DFT results

| Crystal | Symmetry | Case | Functional | Remark | Result |
|---|---|---|---|---|---|
| TiVGe | I4/mmm, #139 | uniaxially strained by -0.5% along [100] | MACE-MPA-0 (machine-learned potential) | without LO-TO splitting | highest zone-center phonon 275 cm-1 |
| LiMnSb | P4/nmm, #129 | T = 300 K | r²SCAN | - | median free path (heat carriers) 69 nm; median speed (heat carriers) 2.0 km/s; median lifetime (heat carriers) 28 ps |
| C₁₅H₂₃AlSi | P-1, #2 | - | r²SCAN+rVV10 | - | electron mass (at 8° from [110]) 1.9 m_e; electron mass (at 8° from [1−10]) 8.9 m_e; electron mass (at 6° from the normal to the ab plane) 35 m_e |
| InSbO₄ (indium antimonate) | P2₁/c, #14 | Va(O), 4e (0.17, 0.17, 0.37), under optimal growth conditions for forming this defect | r²SCAN with HSE06 band edges | further charges may be stable | formation energy with Fermi level at valence band top (charge +2) -2.71 eV; formation energy with Fermi level at valence band top (charge +1) -0.73 eV; formation energy with Fermi level at valence band top (charge 0) 1.27 eV |
| face-centered cubic actinium(111) deposited on 4H-CdBr₂(0001) [4H polytype] | - | - | r²SCAN+rVV10 | - | shortest distance across 3.28 Å; interface dipole -1.36 eV |
| Pd₄AlSi | Pnma, #62 | - | r²SCAN | - | states at the Fermi level per eV per atom of its element (Pd 4d) 0.17; states at the Fermi level per eV per atom of its element (Al 3p) 0.33; states at the Fermi level per eV per atom of its element (Si 3p) 0.33 |
| K₂NaPaO₄ | P2/m, #10 | - | r²SCAN | - | electron mass (along b) 3.0 m_e; electron mass (at 9° from c) 8.9 m_e |
| Ho₃AlC₃ | Pmma, #51 | (102) slab | r²SCAN | - | surface energy 1.64 J/m2 |